crystal & space group & case & method & remark & change in total cell magnetisation on addition of one silver atom [Bohr magnetons] \\
\hline
monoclinic Dy2O3 & C2/m & interstitial Ag & DFT-r2SCAN & 4f moments left out & 0.00 \\